## tetragonal CrMnCo$_{2}$ in P4/mmm, #123
DFT (r2SCAN) results
net spin moment: 1.76 Bohr magnetons per atom

## Ge3Sb4O12 in I-43d, at 600 K
DFT (r2SCAN) results
cutoff frequency for 50% of the phonon heat transport: 34 cm^-1